DFT results

[r²SCAN] Hf4AgZn in P4/mmm: unscreened Drude plasma frequency ħω_p = 3.20 eV, minimum Drude plasma frequency over polarization directions = 2.51 eV, lowest plasmon frequency = 13.53 eV, solar absorptivity of the opaque material = 45 %, daylight transmission at 10 nm thickness = 22 %, bandwidth of hyperbolic dispersion = 0.00 eV